Calculated properties

Crystal	Symmetry	Theory	Result
Mo$_2$B(001) (I4/mcm) on a SnO(001) (P4/nmm) substrate	-	r2SCAN+rVV10	shortest distance across 2.69 Å; interface dipole 1.26 eV
Al3InPAsSb2	Amm2	r2SCAN+D3(BJ)	calculated smallest direct gap 0.893 eV